First-principles data

Compound & Space group & Functional & Result \\
\hline
La$_2$Na$_3$NpSe$_6$ & C2/m & r²SCAN+rVV10 & field gradient Vzz (La) 3.61 ×10²¹ V/m²; field gradient's asymmetry (La) 0.04; quadrupole coupling size (La) 18.0 MHz; highest NQR line (La) 3.85 MHz \\
GeP$_2$Pd$_7$ & I4/mmm & DFT-r2SCAN & field gradient Vzz (Ge) 0.26 ×10²¹ V/m²; field gradient's asymmetry (Ge) 0.00; quadrupole coupling size (Ge) 1.23 MHz; highest NQR line (Ge) 0.204 MHz; field gradient Vzz (P) -0.16 ×10²¹ V/m²; field gradient's asymmetry (P) 0.00 \\
AgClS & Cm & r²SCAN+rVV10 & field gradient Vzz (Ag) 6.78 ×10²¹ V/m²; field gradient's asymmetry (Ag) 0.40; field gradient Vzz (S) 12.6 ×10²¹ V/m²; field gradient's asymmetry (S) 0.21; quadrupole coupling size (S) 21.2 MHz; highest NQR line (S) 10.7 MHz \\
GdRbTe$_4$ & P4/nbm & r²SCAN+rVV10 & field gradient Vzz (Rb) -1.73 ×10²¹ V/m²; field gradient's asymmetry (Rb) 0.01; quadrupole coupling size (Rb) 5.57 MHz; highest NQR line (Rb) 2.79 MHz; field gradient Vzz (Gd) 3.53 ×10²¹ V/m²; field gradient's asymmetry (Gd) 0.01 \\
Ir$_8$Nb & I4/mmm & DFT-r2SCAN & field gradient Vzz (Nb) -0.81 ×10²¹ V/m²; field gradient's asymmetry (Nb) 0.00; quadrupole coupling size (Nb) 6.25 MHz; highest NQR line (Nb) 1.04 MHz \\
NaOH·H2O & Pbca & r²SCAN+rVV10 & field gradient Vzz (Na) 0.91 ×10²¹ V/m²; field gradient's asymmetry (Na) 0.54; quadrupole coupling size (Na) 2.28 MHz; highest NQR line (Na) 1.19 MHz \\
AlAu$_4$BaIn$_2$ & R$\bar{3}$m & DFT-r2SCAN & field gradient Vzz (Ba) -2.87 ×10²¹ V/m²; field gradient's asymmetry (Ba) 0.00; quadrupole coupling size (Ba) 16.4 MHz; highest NQR line (Ba) 8.18 MHz; field gradient Vzz (In) 5.40 ×10²¹ V/m²; field gradient's asymmetry (In) 0.00 \\
I$_8$In$_2$Pb & C2/m & r²SCAN+rVV10 & field gradient Vzz (Pb) -4.84 ×10²¹ V/m²; field gradient's asymmetry (Pb) 0.80; field gradient Vzz (In) -5.08 ×10²¹ V/m²; field gradient's asymmetry (In) 0.60; quadrupole coupling size (In) 94.8 MHz; highest NQR line (In) 15.3 MHz \\
Ir$_3$La$_2$P$_4$Ti & P$\bar{4}$m2 & DFT-r2SCAN & field gradient Vzz (La) 2.84 ×10²¹ V/m²; field gradient's asymmetry (La) 0.67; quadrupole coupling size (La) 14.2 MHz; highest NQR line (La) 2.89 MHz; field gradient Vzz (Ti) 1.82 ×10²¹ V/m²; field gradient's asymmetry (Ti) 0.00 \\
Ag$_2$Br$_2$ClNa & Cmc2$_1$ & r²SCAN+rVV10 & field gradient Vzz (Br) -10.1 ×10²¹ V/m²; field gradient's asymmetry (Br) 0.29; quadrupole coupling size (Br) 75.4 MHz; highest NQR line (Br) 38.2 MHz; field gradient Vzz (Cl) 4.46 ×10²¹ V/m²; field gradient's asymmetry (Cl) 0.96 \\
LiAgSe & Pmn21 & DFT-r2SCAN & field gradient Vzz (Li) -0.046 ×10²¹ V/m²; field gradient's asymmetry (Li) 0.27; quadrupole coupling size (Li) 0.044 MHz; highest NQR line (Li) 0.022 MHz; field gradient Vzz (Ag) 12.8 ×10²¹ V/m²; field gradient's asymmetry (Ag) 0.35 \\
CrFe2Ni & I-4m2 & DFT-r2SCAN & field gradient Vzz (Cr) -0.87 ×10²¹ V/m²; field gradient's asymmetry (Cr) 0.00; quadrupole coupling size (Cr) 3.16 MHz; highest NQR line (Cr) 1.58 MHz; field gradient Vzz (Ni) -1.03 ×10²¹ V/m²; field gradient's asymmetry (Ni) 0.00 \\
Bi$_2$GaIn$_4$ & Cmmm & r²SCAN+rVV10 & field gradient Vzz (Ga) -1.33 ×10²¹ V/m²; field gradient's asymmetry (Ga) 0.12; quadrupole coupling size (Ga) 5.51 MHz; highest NQR line (Ga) 2.76 MHz; field gradient Vzz (Bi) 15.9 ×10²¹ V/m²; field gradient's asymmetry (Bi) 0.80 \\
Ca$_2$IrO$_6$Ru & C2/m & DFT-r2SCAN & field gradient Vzz (Ca) 0.42 ×10²¹ V/m²; field gradient's asymmetry (Ca) 0.45; quadrupole coupling size (Ca) 0.411 MHz; highest NQR line (Ca) 0.086 MHz; field gradient Vzz (Ru) 11.2 ×10²¹ V/m² \\
LiAsO$_3$ (lithium metaarsenate) & C2/c & DFT-r2SCAN & field gradient Vzz (As) -17.6 ×10²¹ V/m²; field gradient's asymmetry (As) 0.43; quadrupole coupling size (As) 133 MHz; highest NQR line (As) 68.4 MHz \\
C$_2$Cl$_3$Cs$_2$NO$_5$Ru & P$\bar{1}$ & DFT-r2SCAN & field gradient Vzz (Ru) 3.31 ×10²¹ V/m²; field gradient's asymmetry (Ru) 0.64; quadrupole coupling size (Ru) 36.8 MHz; highest NQR line (Ru) 10.3 MHz; field gradient Vzz (N) -2.73 ×10²¹ V/m²; field gradient's asymmetry (N) 0.14 \\
Nb6PdSn & Cmmm & DFT-r2SCAN & field gradient Vzz (Pd) 1.31 ×10²¹ V/m²; field gradient's asymmetry (Pd) 0.13; quadrupole coupling size (Pd) 20.9 MHz; highest NQR line (Pd) 6.25 MHz; field gradient Vzz (Sn) 4.28 ×10²¹ V/m²; field gradient's asymmetry (Sn) 0.19 \\
Cs7Au4At & Cm & DFT-r2SCAN & field gradient Vzz (At) -6.72 ×10²¹ V/m²; field gradient's asymmetry (At) 0.49 \\
Al$_3$Co$_4$Si & P4/mmm & DFT-r2SCAN & field gradient Vzz (Si) -0.94 ×10²¹ V/m²; field gradient's asymmetry (Si) 0.00 \\
PdTi$_2$V$_2$ & I4/mmm & DFT-r2SCAN & field gradient Vzz (Ti) -0.08 ×10²¹ V/m²; field gradient's asymmetry (Ti) 0.00; quadrupole coupling size (Ti) 0.453 MHz; highest NQR line (Ti) 0.097 MHz; field gradient Vzz (V) 3.66 ×10²¹ V/m²; field gradient's asymmetry (V) 0.00 \\
Cd5TeS4 & I-4m2 & r²SCAN+rVV10 & field gradient Vzz (Te) 15.2 ×10²¹ V/m²; field gradient's asymmetry (Te) 0.00 \\
F$_2$InTl & P4mm & r²SCAN+rVV10 & field gradient Vzz (F) -3.75 ×10²¹ V/m²; field gradient's asymmetry (F) 0.97 \\
HgRh$_2$S$_4$ & Fd$\bar{3}$m & DFT-r2SCAN & field gradient Vzz (Hg) 0.00 ×10²¹ V/m²; field gradient Vzz (Rh) -3.20 ×10²¹ V/m²; field gradient's asymmetry (Rh) 0.00; field gradient Vzz (S) 2.49 ×10²¹ V/m²; field gradient's asymmetry (S) 0.00; quadrupole coupling size (S) 4.17 MHz \\
CsI$_8$Na$_2$Np & P2/m & r²SCAN+U & field gradient Vzz (Cs) 4.54 ×10²¹ V/m²; field gradient's asymmetry (Cs) 0.89; quadrupole coupling size (Cs) 0.377 MHz; highest NQR line (Cs) 0.074 MHz; field gradient Vzz (Na) 0.35 ×10²¹ V/m²; field gradient's asymmetry (Na) 0.17 \\